Computed values

tetragonal Cs3Li2GaMo4O16 (I-42d, tetragonal)
functional: r2SCAN
m* of holes parallel to the (001) plane: 41 mₑ

CsNH2 (P1)
functional: r2SCAN
m*h (4° off [1−1−1]): 0.93 mₑ
m*h (7° off [11−1]): 6.7 mₑ
m*h (10° off [101]): 14 mₑ

orthorhombic Sr3SeS2 (Immm, orthorhombic)
functional: r²SCAN+rVV10
m*h,a: 0.68 mₑ
c-axis hole mass mh,c: 0.92 mₑ
effective mass of holes in the b direction: 1.1 mₑ

trigonal CsTlTiF6 (P312, trigonal)
functional: r2SCAN
m* of holes parallel to the (001) plane: 6.4 mₑ
c-axis hole mass mh,c: 30 mₑ

Sr3MgCoO6 (C2/c)
functional: r²SCAN+U
effective mass of holes in the b direction: 3.4 mₑ
effective mass of holes at 20° to the a-axis: 5.0 mₑ
hole eff. mass (20° from ab-plane normal): 9.2 mₑ

monoclinic sodium hexafluoroferrate
functional: r²SCAN+U
effective mass of holes in the b direction: 15 mₑ

Na2LiF3 (Immm)
functional: r2SCAN
m*h,a: 3.0 mₑ
effective mass of holes in the b direction: 8.3 mₑ
c-axis hole mass mh,c: 19 mₑ

AgPbBiF6 (P-31c)
functional: r2SCAN
m* of holes parallel to the (001) plane: 9.7 mₑ
c-axis hole mass mh,c: 6.8 mₑ

NaNbS2 (P63/mmc)
functional: r2SCAN
m* of holes parallel to the (001) plane: 0.76 mₑ
c-axis hole mass mh,c: 0.52 mₑ

monoclinic C15H16O3S (Pc, monoclinic)
functional: r²SCAN+rVV10
mh* (2° from a*): 6.2 mₑ
m* of holes at 2° from the c-axis: 11 mₑ
effective mass of holes in the b direction: 37 mₑ

monoclinic KCaSiO3(OH) (P21, monoclinic)
functional: r2SCAN
mh* along [101]: 1.2 mₑ
mh* along [10−1]: 2.9 mₑ

CaP (P-62m)
functional: r2SCAN
m* of holes parallel to the (001) plane: 0.68 mₑ
c-axis hole mass mh,c: 0.39 mₑ